Cs2CaCl4 [I4/mmm] by r2SCAN+rVV10 → mean Bader basin volume (Cs) 39.4 Å³, mean Bader basin volume (Ca) 12.5 Å³, mean Bader basin volume (Cl) 35.4 Å³
MgInGaTe4 [#82] by r2SCAN+rVV10 and r2SCAN → largest longitudinal e 0.13 C/m², largest longitudinal d 2.7 pC/N, largest shear d 5.4 pC/N, size of hydrostatic d 0.0 pC/N, largest longitudinal g 29.3 mV m/N, largest thickness coupling k2 0.3 %
BaZnIn4 [#63] by r2SCAN → interband ε2 (3 eV) 11, interband ε2 (5 eV) 3.3
Y2Mo4O15 [#14], H at an interstitial site (H_{i}) by HSE06 (remark: further charges may be stable) → transition level above valence band (+1/0) 3.51 eV, transition level below conduction band (+1/0) 1.29 eV
TiRh6Al [#123] by r2SCAN → plasma frequency 4.35 eV, rms Fermi velocity 3.43 ×10⁵ m/s, resistivity times mean free path 10.0 ×10⁻¹⁶ Ω m², lowest plasma frequency 4.24 eV, highest plasma frequency 4.55 eV, resistivity times mean free path along best axis 9.14 ×10⁻¹⁶ Ω m²
MnCo2InN [#123], uniaxial strain ε = +0.8% along [001] by PBEsol → density of states within about 0.2 eV of the Fermi level 0.995 states/eV per atom, spin polarisation near the Fermi level -15.16 %, largest spin moment on one atom 2.311 μB, magnetocrystalline anisotropy (positive for an easy axis) -0.080 meV/atom, magnetocrystalline anisotropy per volume (positive for an easy axis) -1.145 MJ/m³, orbital moment of the most magnetic element 0.019 μB
CdZn5Te6 [P3m1] by EV93 → mean electronic relative permittivity 7.801, long-wavelength refractive index (mean over directions) 2.793
La2ZrCu [#65] by r2SCAN → calculated band gap 0.00 eV
Cu2SO4 [#70] by r2SCAN with spin–orbit coupling → valence spin splitting 0.00 meV, valence spin splitting coefficient α 0.00 eV Å, conduction spin splitting 0.00 meV, conduction spin splitting coefficient α 0.00 eV Å
CaGe(BO3)2 [R-3], La on Ca's site, in the growth that favours it most by r2SCAN with HSE06 band edges → formation energy with Fermi level in mid gap 0.47 eV
wurtzite-derived Mg2PN3, N interstitial (N_{i}), under the most favorable growth conditions for the defect by r2SCAN with HSE06 band edges → formation energy with Fermi level in mid gap 4.53 eV
In6WO12 [#148], C at the O position (CO), Wyckoff position 18f (0.02, 0.18, 0.88), at the chemical potential limit most favorable to the defect by r2SCAN with HSE06 band edges (remark: further charges may be stable) → formation energy with Fermi level at valence band top (charge +4) -7.44 eV
CrRhGa2 [#225] by r2SCAN → net moment 0.83 μB per atom
Ba2Ag5Zn5 [#47] by r2SCAN → reflectance (450 nm) 69 %, reflectance (550 nm) 70 %, reflectance (633 nm) 72 %, reflectance (650 nm) 71 %
La3Pt4Sn4 [Immm] by r2SCAN → energy of formation -1.03 eV per atom
a-Ge–Sb–Te–S (20 at.% Ge, 7 at.% Sb, 23 at.% Te and 50 at.% S) by r2SCAN+rVV10 (remark: a learned potential made the glass; this method failed its lab check; its conductivities tend to be low) → Allen-Feldman thermal conductivity (100 K) 0.131 W/(m K), Allen-Feldman thermal conductivity (150 K) 0.142 W/(m K), Allen-Feldman thermal conductivity (200 K) 0.148 W/(m K), Allen-Feldman thermal conductivity (250 K) 0.152 W/(m K), Allen-Feldman thermal conductivity (400 K) 0.156 W/(m K), Allen-Feldman thermal conductivity (500 K) 0.157 W/(m K)
a-SiKBPOx (Si:K:B:P = 50:30:10:10) by r2SCAN+rVV10 (remark: a learned potential made the glass) → density 2.280 g/cm³, Young's modulus 35.3 GPa, mean coordination of the cations 4.86, mean bond length 2.146 Å, formation energy -2.74 eV/atom
YNiZn11(110) slab [#12] by RPBE (remark: relaxed again to a volume 8% larger than its try's) → adsorption energy of N by RPBE 0.02 eV
amorphous Si43N27H21C9 at 2.401 g/cm³ by r2SCAN+rVV10 (remark: a learned potential made the glass; this method failed its lab check; its conductivities tend to be low) → Allen-Feldman thermal conductivity (600 K) 1.02 W/(m K)
AgAlSe2 [P-4m2] by r2SCAN+rVV10 shifted to the HSE06 gap → refractive index at long wavelengths 2.45, electronic permittivity 5.98, refractive index at 589 nm 2.64, birefringence at long wavelengths 0.100, birefringence at 589 nm 0.085, onset of direct absorption at 1 per μm 1.90 eV [lab value: AgAlSe2 (chalcopyrite, I-42d): refractive index = 2.47]
Ti2WAu [P4/mmm] by r2SCAN → elastic constant (C11) 265 GPa, elastic constant (C12) 155 GPa, elastic constant (C13) 130 GPa, elastic constant (C33) 240 GPa, elastic constant (C44) 53.1 GPa, elastic constant (C66) 49.4 GPa
CrCo2GaC [#123] by r2SCAN with spin–orbit coupling → orbital moments (spins along c, C) -0.003 μB, orbital moments (spins along a, Co) 0.044 μB, orbital moments (spins along a, C) 0.001 μB
PdSi3P4(102) slab [#121], top layer PdSi3P4, then PdSi3P4 by r2SCAN → calculated gap at face 0.00 eV
FePO4·2H2O [P21/c] by r2SCAN+U → mean phonon frequency (Fe) 251 cm-1, mean phonon frequency (H) 1666 cm-1, mean phonon frequency (P) 635 cm-1, mean phonon frequency (O) 483 cm-1
ordered NiIn0.5Al0.5 [#194] by r2SCAN → electrons per atom (filled shells, Ni 3d) 8.9, band centre from the Fermi level (filled shells, Ni 3d) -1.86 eV, electrons per atom (filled shells, In 5s) 1.1, band centre from the Fermi level (filled shells, In 5s) -6.35 eV, electrons per atom (filled shells, In 5p) 2.4, band centre from the Fermi level (filled shells, In 5p) -3.58 eV
TaMoC2 [P-3m1], B substituting for C, 1 in 18 by PBEsol → density of states within about 0.4 eV of the Fermi level 0.583 states/eV per atom
BaTeF [#12] by r2SCAN+rVV10 → mean electron mass 2.60 electron masses
NaC6 [#166], spin-orbit: if heavy by anisotropic Eliashberg theory in r2SCAN → superconducting temperature by anisotropic Eliashberg theory in r2SCAN, with any correction for spin-orbit coupling 27.4 K
Sc2AsTe [#160] by r2SCAN → bulk modulus 78 GPa
Y2Mo2Ge2C [#12] by r2SCAN → colour CIELAB (L*) 76, colour CIELAB (a*) -2, colour CIELAB (b*) 2, colour CIELAB (C*) 3
BeZnS2 [#26] by PET-OMAD-S+D3(BJ) (machine-learned potential) → lowest optical phonon at the zone centre (negative if imaginary) 76.43 cm⁻¹, mean lattice thermal conductivity at 300 K 25.22 W/(m K), mean lattice thermal conductivity at 300 K with a single isotope of each element 27.27 W/(m K)
C14H14O2S2 [#15] by r2SCAN+rVV10 shifted to the HSE06 gap → refractive index at long wavelengths 1.85, electronic permittivity 3.42, refractive index at 589 nm 1.91, birefringence at long wavelengths 0.363, birefringence at 589 nm 0.447, Abbe number 17